Formula; Space group; Case; Theory; Remark; Result; lab value
NbTiSi4; No. 22; -; BEEF-vdW; -; average volume per atom 14.4 Å³ per atom; -
silver(II) sulfate (AgSO4); No. 2; -; HSE06 hybrid DFT; -; magnitude of the largest Ag magnetic moment within atomic spheres 0.55 μ_B; -
anatase hafnium oxide; -; -1% strain applied along the [001] axis; PBE0; -; calculated E_gap 6.80 eV; unstrained HfO2 (phase not stated): band gap 5.8 eV (approximate value)
GaLa2P; No. 63; -; r²SCAN+rVV10; -; D(EF) 0.57 per eV per atom; -
PtCoS4; No. 10; -; r²SCAN+rVV10; -; elastic stiffness constant C46 -10.9 GPa; -
Bi2Ag3GeTe6; No. 12; -; r²SCAN+rVV10; -; calculated E_gap 0.00 eV; -
UEuO3; No. 62; -; r²SCAN+U; -; "electron effective mass me* along the b direction 1.4 m₀; a-axis electron effective mass 2.1 m₀; electron effective mass along c 2.6 m₀"; -
CaTi2O4-type iron(II,III) oxide; -; -; DFT (PBEsol); not the ground state; "electronic density of states near the Fermi level (within about 0.4 eV) 0.936 states/eV per atom; near-EF spin polarization -52.90 %; max. atomic spin moment ms 3.477 μ_B"; Fe3O4 (Fd-3m): ordered moment 3.82 μB (for Fe, A site, polarized neutron diffraction)
NaMgBO3; C2/c; (011) surface; r2SCAN meta-GGA; -; E_surf 0.92 J m-2; -
SnP2Se6; No. 146; -; r2SCAN meta-GGA; -; average volume per atom 27.7 Å³ per atom; -
LaBi2; Cmmm; -; r²SCAN+rVV10; -; average volume per atom 31.9 Å³ per atom; -
amorphous Ga0.79Si0.21O1.6; -; -; r2SCAN meta-GGA; a learned potential made the glass; ε(0) 9.277; -